Calculated properties

Li2InGaSe4 (I-4)
functional: r2SCAN with spin–orbit coupling
valence split off energy: 0.39 eV
valence spin splitting: 0.00 meV
valence spin splitting coefficient α: 0.10 eV Å
conduction spin splitting: 0.00 meV